Simulation summary

crystal  symmetry  system  method  remark  ΔH_sol at saturation [eV]  misfit volume ΔV [Å³ per solute atom]
orthorhombic Mo₂C  -  single phosphorus impurity atom  DFT-r2SCAN  it replaces C  2.53  10.3
β-V2N  P-31m  dilute O solute on N's site  DFT-r2SCAN  -  0.49  0.4